Crystal  Symmetry  Functional  Result
In₃GaSe₄  #221  GGA-PBEsol  cell volume V 187.6 Å³; number of atoms in the cell 8
InSnP  #216  GGA-PBEsol  unit-cell volume (12 atoms) 315.6 Å³; volume per atom 26.30 Å³
CoNiGa₃  #10  r²SCAN  volume of the conventional unit cell 137.1 Å³; number of formula units Z 2
ThSeS  #131  HSE  unit cell volume (Z = 2) 158.4 Å³
Hf₂Y  #166  GGA-PBEsol  unit cell volume (hexagonal axes, Z = 3) 216.4 Å³; volume per atom 24.04 Å³
KV₂S₄  #10  r²SCAN+rVV10  volume of the conventional unit cell 153.4 Å³; number of formula units Z 1
BaSnHfTiO₆  #216  GGA-PBEsol  volume of the conventional unit cell (Z = 4) 524.2 Å³; volume per atom 13.10 Å³
Mg₇MnV₂O₁₀  #12  r²SCAN+U  volume of the unit cell (Z = 2) 384.8 Å³
Li₃U₃VSe₈  #166  r²SCAN  cell volume (hexagonal axes) 1100 Å³; number of formula units Z 3; volume per atom 24.45 Å³
CoAl  P213  LDA  volume of the conventional unit cell 91.60 Å³; number of formula units Z 4; volume per atom 11.45 Å³
ScAlTaVO₈  #82  GGA-PBEsol  cell volume V 239.6 Å³; number of formula units Z 2; volume per atom 9.983 Å³
trigonal Te  #152  GGA-PBE  unit cell volume (3 atoms) 103.3 Å³; volume per atom 34.42 Å³